First-principles data

PtCoGeSi in P4mm; DFT-PBEsol; volume of the conventional unit cell 53.66 Å³; number of atoms in the cell 4; volume per atom 13.42 Å³
SrGaB2O6 in R-3; MACE-MPA-0 (machine-learned potential); volume of the conventional unit cell (hexagonal axes, 30 atoms) 356.8 Å³
TiSiSb in P4/nmm; DFT-PBEsol; volume of the conventional unit cell (Z = 2) 105.0 Å³; volume per atom 17.50 Å³
LuCuSe2 in P-421m; r²SCAN+D4; volume of the conventional unit cell (8 atoms) 174.2 Å³
CuS in P-3m1; r²SCAN+rVV10; volume of the conventional unit cell (Z = 2) 64.60 Å³
L10 VIr in P4/mmm; MS2; volume of the conventional unit cell (2 atoms) 27.07 Å³; volume per atom 13.54 Å³
NbCo3 in Pmmn; MACE-MPA-0 (machine-learned potential); volume of the conventional unit cell 98.57 Å³; number of atoms in the cell 8
Ga4N3As in P3m1; PET-MAD-S 1.6 (machine-learned potential); volume of the conventional unit cell (8 atoms) 109.5 Å³
C8P2O5 in R32; r²SCAN+rVV10; volume of the conventional unit cell (hexagonal axes, Z = 3) 621.5 Å³; volume per atom 13.81 Å³
Li8SnO6 in R-3; PET-OMat-S+D3(BJ) (machine-learned potential); volume of the conventional unit cell (hexagonal axes, Z = 3) 386.1 Å³
Sr3Zn2P4 in C2/m; MACE-MPA-0 (machine-learned potential); volume of the conventional unit cell (18 atoms) 417.7 Å³
Li2PbGeS3Se in Cm; optB88-vdW; volume of the conventional unit cell 360.6 Å³; number of formula units Z 2; volume per atom 22.54 Å³
Cu3AsSe4 in P-43m; DFT-r2SCAN; volume of the conventional unit cell 171.8 Å³; number of formula units Z 1
MgFe2O4 in Imma; B3LYP; volume of the conventional unit cell (28 atoms) 298.2 Å³
NbRh2Al in P4/mmm; PET-OMat-S (machine-learned potential); volume of the conventional unit cell (Z = 1) 59.03 Å³
La2Y2Al2O9 in P3m1; DFT-r2SCAN; volume of the conventional unit cell 195.7 Å³; number of atoms in the cell 15
BaCuZn2 in R3m; OFR2; volume of the conventional unit cell (hexagonal axes, Z = 3) 272.1 Å³
W2MoV3Si3 in I4mm; DFT-PBEsol; volume of the conventional unit cell (Z = 2) 245.6 Å³
Rb2MoCl4Br2 in I4/mmm; MACE-MPA-0 (machine-learned potential); volume of the conventional unit cell 579.5 Å³; number of formula units Z 2
Mn3Ga2Si4 in Cmcm; DFT-r2SCAN; volume of the conventional unit cell (36 atoms) 465.8 Å³; volume per atom 12.94 Å³
Ti2VN3 in Pnma; DFT-r2SCAN; volume of the conventional unit cell 224.6 Å³; number of formula units Z 4
Na3MnO4 in Pmn21; r²SCAN+rVV10; volume of the conventional unit cell 229.1 Å³; number of formula units Z 2
B4PNSb2 in R3m; DFT-PBEsol; volume of the conventional unit cell (hexagonal axes) 321.0 Å³; number of formula units Z 3; volume per atom 13.38 Å³
WMoN2 in P-3m1; TPSS; volume of the conventional unit cell 40.64 Å³; number of formula units Z 1
HgTiO3 in R3c; DFT-PBE; volume of the conventional unit cell (hexagonal axes) 359.4 Å³; number of formula units Z 6
NiPCl7 in P63; DFT-r2SCAN; volume of the conventional unit cell (18 atoms) 472.9 Å³
Na2AgNiO4 in P2/m; r²SCAN+U; volume of the conventional unit cell (Z = 1) 90.56 Å³
AlAsO4 in P2/c; DFT-r2SCAN; volume of the conventional unit cell (Z = 2) 105.6 Å³
TiCoSi in P-62m; DFT-PBEsol; volume of the conventional unit cell 113.1 Å³; number of formula units Z 3
AlGa2N3 in Cmc21; DFT-r2SCAN; volume of the conventional unit cell (Z = 4) 265.9 Å³
K2InYI6 in R3; PET-OMAD-S (machine-learned potential); volume of the conventional unit cell (hexagonal axes) 1338 Å³; number of atoms in the cell 30
half-Heusler HfRhBi; N12; volume of the conventional unit cell (12 atoms) 254.4 Å³